With r2SCAN, we obtain for Fe10Mo2Ce in No. 71 a net spin moment of 1.7 μB per atom. With r2SCAN+rVV10, we obtain for Sn2CdBaSe6 in No. 1 a volume of 30 Å³/atom. With PBEsol, we obtain for a (110)-cut slab of copper (Cu) (ca. 11 Å thick, outermost copper exchanged for silver) a nearest-neighbor distance averaged over all atoms of 2.505 Å, an out-of-plane distance between the outermost atoms of 10.48 Å and a separation between a replacement atom and the closest atom in the rest of the thin film of 2.641 Å. Calculations on Al2ZnKAs3 in No. 131 with r2SCAN+rVV10 yield a ρ_calc of 3.72 g/cm3, an energy relative to competing phases of 84 meV/atom and an energy of cohesion of 3.27 eV atom⁻¹. Calculations on LiBeAs in P4/nmm with PET-OMAD-S (machine-learned potential) yield a B0 of 54 GPa. With PET-OMAD-S (machine-learned potential), we obtain for AlIn2P2Sb in No. 119 a G_Hill of 21.81 GPa, a polycrystalline Young's modulus (Hill) of 58.44 GPa, a single-crystal elastic constant C11 of 95.69 GPa, a single-crystal elastic constant C12 of 37.65 GPa, a single-crystal elastic constant C13 of 48.90 GPa and a single-crystal elastic constant C33 of 84.05 GPa. In experiments on LaSb (Fm-3m), the band gap is 0 eV (NaCl type, a metal, no gap). Calculations on rock-salt LaSb in Fm-3m with PW91 yield a calculated band gap Eg of 0.0 eV. With PBEsol, we obtain for xenotime YPO4 in I41/amd a single-crystal elastic constant C33 of 365.8 GPa, a single-crystal elastic constant C44 of 73.50 GPa, a Poisson's ratio (Hill) of 0.311, a polycrystalline longitudinal sound velocity of 7.345 km s⁻¹, a speed of sound (shear waves, polycrystal) of 3.845 km s⁻¹ and a Debye temperature from elastic constants of 561.1 K. Calculations on CuRh3 in No. 187 with PBEsol yield an orientationally averaged ρλ figure of merit of 5.239 10⁻¹⁶ Ω m², a product of resistivity and electron mean free path in the ab plane of 5.127 10⁻¹⁶ Ω m², a ρ0λ along c of 5.477 10⁻¹⁶ Ω m², a Poisson's ratio (Hill) of 0.318, a polycrystalline longitudinal sound velocity of 5.794 km s⁻¹ and a speed of sound (shear waves, polycrystal) of 2.991 km s⁻¹. With r2SCAN+rVV10, we obtain for Lu2Te in R-3m a flat-surface solar absorptance of 52 %, a −Re(ε)/Im(ε) at a wavelength of 633 nm of 0.06, a spectral reflectance at 633 nm of 45 %, a T_vis (daylight, 10 nm thick film) of 44 % and a reflectance difference between polarizations at 633 nm of 4 points. Calculations on Cu3BaTeS2 in No. 40 with r2SCAN yield a volume of 22 Å³/atom. Calculations on RuFe2ZnO6 in No. 146 with r2SCAN (remark: the magnetic order is undecided) yield a maximum local magnetic moment of 3.73 μB and a magnetization of 0.23 T.